DFT results

Within r2SCAN+U, Fe2MoO4 [C2/m, No. 12] is found to have a volume of the conventional unit cell of 320.0 Å³ and a number of formula units Z of 4. Within SevenNet-l3i5 (machine-learned potential), Te2MoO9 [Cmmm] is found to have a volume of the conventional unit cell (Z = 2) of 363.3 Å³. Within PBE+D3(BJ), ordered GaSe0.5S0.5 [P3m1, No. 156] is found to have a volume of the conventional unit cell (16 atoms) of 371.7 Å³. Within EAM (force field), Zr4NiCu [Cmmm, No. 65] is found to have a volume of the conventional unit cell of 218.9 Å³ and a number of atoms in the cell of 12. Au2WS4 [C2/m, No. 12] was studied in rev-vdW-DF2, where its volume of the conventional unit cell (28 atoms) equals 666.4 Å³. antifluorite K2Te was studied in r2SCAN+D3(BJ), where its volume of the conventional unit cell equals 530.6 Å³, its number of formula units Z equals 4 and its volume per atom equals 44.22 Å³. Mn8C [Fm-3m, No. 225] was studied in HSE06 hybrid DFT (remark: doubtful), where its volume of the conventional unit cell equals 573.0 Å³, its number of formula units Z equals 4 and its volume per atom equals 15.92 Å³. RuRh4Ga5 [P4/mmm] was studied in SevenNet-0 (machine-learned potential), where its volume of the conventional unit cell equals 140.8 Å³ and its number of atoms in the cell equals 10. SnHfSiO6 [P2, No. 3] was studied in DFT (PBEsol), where its volume of the conventional unit cell (Z = 1) equals 179.9 Å³ and its volume per atom equals 19.99 Å³. Within r2SCAN+U, elpasolite Cs2KCoF6 is found to have a volume of the conventional unit cell of 729.2 Å³, a number of formula units Z of 4 and a volume per atom of 18.23 Å³. Within MACE-MPA-0 (machine-learned potential), Ca4Cu [Pm-3m] is found to have a volume of the conventional unit cell of 185.4 Å³ and a number of atoms in the cell of 5. Within r2SCAN meta-GGA, Mg3PN [Pm-3m] is found to have a volume of the conventional unit cell (5 atoms) of 71.25 Å³ and a volume per atom of 14.25 Å³. Within DFT (PBEsol), RbLiHgSe2 [I-4m2, No. 119] is found to have a volume of the conventional unit cell (10 atoms) of 261.9 Å³ and a volume per atom of 26.19 Å³. Within optB88-vdW, WReTe4 [Pm, No. 6] is found to have a volume of the conventional unit cell (Z = 2) of 327.3 Å³. Within PW91, Fe [Fm-3m, No. 225] is found to have a volume of the conventional unit cell (4 atoms) of 41.25 Å³. Mn3Si4 [I4/mmm, No. 139] was studied in DFT (PBEsol), where its volume of the conventional unit cell equals 151.8 Å³ and its number of atoms in the cell equals 14.